First-principles data

Within r²SCAN, tetragonal NiC4N6 [P4_2/mnm] is found to have a NV (300 K) of 8.1e+19 per cm³, a splitting between the top valence band and the next same-spin band of 0.00 eV and an energy separation between the spin-up and spin-down valence-band maxima of 0.46 eV.
triclinic PbVF6 [P-1] was studied in r2SCAN+U, where its NV (300 K) equals 1.3e+20 per cm³, its splitting between the top valence band and the next same-spin band equals 1.99 eV and its energy separation between the spin-up and spin-down valence-band maxima equals 1.72 eV.
Within r2SCAN+U, orthorhombic V2O2(AsO4) [P2_12_12_1] is found to have a NV (300 K) of 3.4e+20 per cm³, a splitting between the top valence band and the next same-spin band of 0.00 eV and an energy separation between the spin-up and spin-down valence-band maxima of 2.07 eV.
monoclinic KNa2CuF6 [P2_1/c] was studied in r²SCAN, where its NV (300 K) equals 1.1e+21 per cm³, its splitting between the top valence band and the next same-spin band equals 0.00 eV and its energy separation between the spin-up and spin-down valence-band maxima equals 0.62 eV.
K3Eu(PO4)2 [P21/m] was studied in r²SCAN, where its NV (300 K) equals 8.8e+20 per cm³, its splitting between the top valence band and the next same-spin band equals 0.00 eV and its energy separation between the spin-up and spin-down valence-band maxima equals 0.07 eV.
rhombohedral RaRhF6 [R-3m] was studied in r²SCAN, where its NV (300 K) equals 3.2e+20 per cm³, its splitting between the top valence band and the next same-spin band equals 0.02 eV and its energy separation between the spin-up and spin-down valence-band maxima equals 0.29 eV.
orthorhombic Eu3SbO7 [Cmcm] was studied in r²SCAN, where its NV (300 K) equals 5.7e+19 per cm³, its splitting between the top valence band and the next same-spin band equals 0.15 eV and its energy separation between the spin-up and spin-down valence-band maxima equals 1.00 eV.
Within r2SCAN+U, orthorhombic CsCuNiF5 [Imma] is found to have a NV (300 K) of 3.1e+20 per cm³, a splitting between the top valence band and the next same-spin band of 0.03 eV and an energy separation between the spin-up and spin-down valence-band maxima of 0.05 eV.